Formula, Symmetry, Functional, Result
SnPd6Sr2B, R-3m, r²SCAN, Sr-4d N(EF) per eV per Sr atom 0.28; Pd-4d N(EF) per eV per Pd atom 0.20; Sn-5s N(EF) per eV per Sn atom 0.022; Sn-5p N(EF) per eV per Sn atom 0.72; B-2p N(EF) per eV per B atom 0.51
Rb2NaO8, C2/m, r²SCAN, O-2p N(EF) per eV per O atom 0.42
Zn2Gd, Imma, r²SCAN, Gd-5d N(EF) per eV per Gd atom 1.28; Gd-4f N(EF) per eV per Gd atom 0.045; Zn-3d N(EF) per eV per Zn atom 0.013
In2Rh4NiSc, P4/mmm, r²SCAN, Sc-3d N(EF) per eV per Sc atom 0.11; Ni-3d N(EF) per eV per Ni atom 0.81; Rh-4d N(EF) per eV per Rh atom 0.25; In-5s N(EF) per eV per In atom 0.007; In-5p N(EF) per eV per In atom 0.071
AlMg2Sc3, P4/mmm, r²SCAN, Sc-3d N(EF) per eV per Sc atom 0.87; Al-3p N(EF) per eV per Al atom 0.21
GaZn2MgLa4, R-3m, r²SCAN, La-5d N(EF) per eV per La atom 1.46; La-4f N(EF) per eV per La atom 0.16; Zn-3d N(EF) per eV per Zn atom 0.014; Ga-4s N(EF) per eV per Ga atom 0.027; Ga-4p N(EF) per eV per Ga atom 0.77
CuPtTiMg, F-43m, r²SCAN, Ti-3d N(EF) per eV per Ti atom 1.84; Pt-5d N(EF) per eV per Pt atom 0.23; Cu-3d N(EF) per eV per Cu atom 0.23
Ni2LaP4, I4/mmm, r²SCAN, La-5d N(EF) per eV per La atom 0.17; La-4f N(EF) per eV per La atom 0.14; Ni-3d N(EF) per eV per Ni atom 0.31; P-3p N(EF) per eV per P atom 0.15
PdZrHf2, P4/mmm, r²SCAN, Hf-5d N(EF) per eV per Hf atom 0.87; Zr-4d N(EF) per eV per Zr atom 0.62; Pd-4d N(EF) per eV per Pd atom 0.25
Y8Si3AsTe3, R-3m, r2SCAN+rVV10, Y-4d N(EF) per eV per Y atom 0.42; Si-3p N(EF) per eV per Si atom 0.10; As-4s N(EF) per eV per As atom 0.003; As-4p N(EF) per eV per As atom 0.012; Te-5s N(EF) per eV per Te atom 0.002; Te-5p N(EF) per eV per Te atom 0.059
Ti2PSe, R3m, r²SCAN, Ti-3d N(EF) per eV per Ti atom 1.16; P-3p N(EF) per eV per P atom 0.061; Se-4p N(EF) per eV per Se atom 0.091
GaCu8Ge2, Immm, r²SCAN, Cu-3d N(EF) per eV per Cu atom 0.11; Ga-4s N(EF) per eV per Ga atom 0.11; Ga-4p N(EF) per eV per Ga atom 0.37; Ge-4s N(EF) per eV per Ge atom 0.054; Ge-4p N(EF) per eV per Ge atom 0.47
In3IrSr, Pnma, r²SCAN, Sr-4d N(EF) per eV per Sr atom 0.46; Ir-5d N(EF) per eV per Ir atom 0.57; In-5s N(EF) per eV per In atom 0.051; In-5p N(EF) per eV per In atom 0.41
AgCoZr4, P4/mcc, r²SCAN, Zr-4d N(EF) per eV per Zr atom 1.05; Co-3d N(EF) per eV per Co atom 0.71; Ag-4d N(EF) per eV per Ag atom 0.060
MgIr2In2, Immm, r²SCAN, Ir-5d N(EF) per eV per Ir atom 0.41; In-5s N(EF) per eV per In atom 0.045; In-5p N(EF) per eV per In atom 0.25
AlTa14, P42/mnm, r²SCAN, Ta-5d N(EF) per eV per Ta atom 0.63; Al-3p N(EF) per eV per Al atom 0.17
Pd2Ag3Au, Cmmm, r²SCAN, Pd-4d N(EF) per eV per Pd atom 0.28; Ag-4d N(EF) per eV per Ag atom 0.068; Au-5d N(EF) per eV per Au atom 0.056
HfNb4Ir5, P4/mmm, r²SCAN, Hf-5d N(EF) per eV per Hf atom 0.73; Nb-4d N(EF) per eV per Nb atom 0.94; Ir-5d N(EF) per eV per Ir atom 0.38
PuSrGe, P4/nmm, r²SCAN, Sr-4d N(EF) per eV per Sr atom 0.28; Pu-6d N(EF) per eV per Pu atom 0.46; Pu-5f N(EF) per eV per Pu atom 1.96; Ge-4s N(EF) per eV per Ge atom 0.017; Ge-4p N(EF) per eV per Ge atom 0.24
Co8MgLa3, R3m, r²SCAN, La-5d N(EF) per eV per La atom 0.35; La-4f N(EF) per eV per La atom 0.076; Co-3d N(EF) per eV per Co atom 0.63
GaCu5La2, Cmcm, r²SCAN, La-5d N(EF) per eV per La atom 1.04; La-4f N(EF) per eV per La atom 0.11; Cu-3d N(EF) per eV per Cu atom 0.11; Ga-4s N(EF) per eV per Ga atom 0.058; Ga-4p N(EF) per eV per Ga atom 1.28
Cu3CoCa2Ge4, P-4m2, r²SCAN, Ca-3d N(EF) per eV per Ca atom 0.28; Co-3d N(EF) per eV per Co atom 0.84; Cu-3d N(EF) per eV per Cu atom 0.10; Ge-4s N(EF) per eV per Ge atom 0.044; Ge-4p N(EF) per eV per Ge atom 0.36
Ga2Ca3Ge3, Cmcm, r²SCAN, Ca-3d N(EF) per eV per Ca atom 0.33; Ga-4s N(EF) per eV per Ga atom 0.043; Ga-4p N(EF) per eV per Ga atom 0.29; Ge-4s N(EF) per eV per Ge atom 0.025; Ge-4p N(EF) per eV per Ge atom 0.36
GaZnY2, P4/mmm, r²SCAN, Y-4d N(EF) per eV per Y atom 0.94; Zn-3d N(EF) per eV per Zn atom 0.017; Ga-4s N(EF) per eV per Ga atom 0.027; Ga-4p N(EF) per eV per Ga atom 0.21